DFT results

Ba5Y8Mn4O21 [I4/m] by r2SCAN+U -> total spin moment 0.00 μB/formula unit
NaFe$_{4}$As$_{12}$ [#204] by r²SCAN -> total magnetic moment per formula unit 0.00 μ_B
Pb$_{3}$Se$_{2}$Br$_{2}$ [#12] by HSEsol -> net moment 0.00 μB/formula unit
SrPd2Bi2 [P21/m] by r2SCAN+rVV10 -> magnetic moment 0.00 μB/formula unit
SrPbNiWO6 [F-43m] by GGA-PBEsol (remark: another spin order may be lower) -> total magnetic moment 2.0 μB per formula unit
MoNi$_{3}$ [#166] by LDA+SOC (remark: another spin order may be lower) -> total magnetic moment 0.89 μB per formula unit
Hf$_{9}$C$_{2}$N$_{8}$ [#2] by r²SCAN -> net magnetic moment 0.00 μB/formula unit
MoVSe$_{4}$ [#187] by GGA-PBE -> total spin moment per formula unit 0.90 μB
InTi$_{2}$OTe$_{2}$ [#123] by r²SCAN -> total magnetic moment 0.00 μB/formula unit
ZnAl2S4 [Fd-3m] by HSEsol -> net moment 0.00 μB/formula unit
LiCr$_{3}$Co$_{2}$O$_{8}$ [#160] by PBE+U (remark: another spin order may be lower) -> total magnetic moment per formula unit 5.00 μ_B
Y$_{3}$NiPd [#10] by r²SCAN -> magnetic moment per formula unit 0.23 μB